Calculated properties

- KNiPO4 (R-3): r2SCAN+U volume of the conventional unit cell (hexagonal axes) 568.7 Å³, number of formula units Z 6, volume per atom 13.54 Å³
- BaFeMnP2 (I-4m2): r²SCAN (remark: doubtful: this method may have relaxed the cell to another structure than the given one) volume of the conventional unit cell 203.5 Å³, number of atoms in the cell 10
- BaPbZrNbO6 (P4mm): PBE volume of the conventional unit cell 144.0 Å³, number of atoms in the cell 10
- SSn4Te3 (Pm): MACE-MPA-0 (machine-learned potential) volume of the conventional unit cell 255.0 Å³, number of formula units Z 1, volume per atom 31.88 Å³
- AuEr3 (P42/n): r²SCAN volume of the conventional unit cell 857.0 Å³, number of atoms in the cell 32, volume per atom 26.78 Å³
- As2GaIn3P2 (Amm2): HSE06 volume of the conventional unit cell 410.5 Å³, number of atoms in the cell 16, volume per atom 25.66 Å³
- NH3S2Cl2 (P1): r2SCAN+D4 volume of the conventional unit cell (Z = 1) 139.6 Å³
- Cs2CuScCl6 (P-3m1): PBEsol volume of the conventional unit cell (Z = 1) 267.4 Å³
- CsCuS3Si (C2/m): r2SCAN+rVV10 volume of the conventional unit cell 642.5 Å³, number of atoms in the cell 24
- MoN2Zr (Pnma): r²SCAN volume of the conventional unit cell (Z = 4) 176.3 Å³
- YBi2O4Cl (P4/mmm): LDA volume of the conventional unit cell (Z = 1) 126.2 Å³
- NaLiB2H8 (Amm2): PET-MAD-S 1.6 (machine-learned potential) volume of the conventional unit cell 211.2 Å³, number of formula units Z 2